Within PBEsol, ScIn3AlN5 (Imm2) (+2% biaxial strain in the (001) plane) is found to have a computed E_gap of 0.57 eV.
Within HSE06, PtNiMo2 (Pmm2, #25) (at a pressure of 2 GPa) is found to have a computed E_gap of 0.00 eV.
Within r²SCAN, Bi2Mg2Ba (P-3m1, #164) is found to have a computed E_gap of 1.08 eV.
Within HSE06, GaIn3O6 (Ia-3, #206) is found to have a computed E_gap of 2.80 eV.
Within r²SCAN, WK3N3 (Cmcm, #63) is found to have a computed E_gap of 1.85 eV.
Within r²SCAN, MoRb2O2F4 (Cmc21, #36) is found to have a computed E_gap of 4.01 eV.
Within HSE06, Pd4Zr2HfAs4 (Pm, #6) is found to have a computed E_gap of 0.00 eV.
InIr2Ta (P4/mmm, #123) (in the TaCo2In lattice) was studied in HSE06, where its computed E_gap equals 0.00 eV.
Within PBEsol, CsCr6Te8 (P-3) is found to have a computed E_gap of 0.00 eV.
Within HSE06, SrCs2SiSe4 (P21/c, #14) is found to have a computed E_gap of 3.66 eV.
Ce2LaNa3Se6 (C2/m, #12) was studied in HSE06, where its computed E_gap equals 2.88 eV.
CdNa4P2 (R-3m, #166) was studied in HSE06, where its computed E_gap equals 1.43 eV.
Within r2SCAN+rVV10, In2K2Te3 (C2/m, #12) is found to have a computed E_gap of 1.32 eV.
Within HISS, TaNb4C5 (I4/m, #87) is found to have a computed E_gap of 0.00 eV.
Within HSE06, Zn7SrO8 (P3m1, #156) is found to have a computed E_gap of 2.68 eV.
Within HSE06, Au2Na8Te5Cl30 (P-1, #2) is found to have a computed E_gap of 3.37 eV.
Within PBEsol, a (10-10) slab of CoRuTa (P63/mmc, #194) (thickness t = 3.6 Å) is found to have a computed E_gap of 0.00 eV.
Within HSE06, Tl5Ag3(P2S6)2 (C2/c) is found to have a computed E_gap of 2.56 eV.
Within HSE06, BaCsCO3F (P-6m2, #187) (in the CsSrCO3F lattice) is found to have a computed E_gap of 6.29 eV.
VTiO3 (R3c, #161) was studied in optB88-vdW (remark: not the ground state), where its computed E_gap equals 0.00 eV.
BeGeO3 (P63cm, #185) was studied in HSE06, where its computed E_gap equals 5.16 eV.
Ir3Sr2O8 (C2/m, #12) was studied in r²SCAN, where its computed E_gap equals 0.23 eV.
ReTe2Cl12 (P-1, #2) (uniaxial strain ε = -1.2% along [001]) was studied in GW (G0W0 from r2SCAN), where its computed E_gap equals 2.60 eV.
Ba2BiMnTe5 (Cmc21) was studied in HSE06, where its computed E_gap equals 0.00 eV.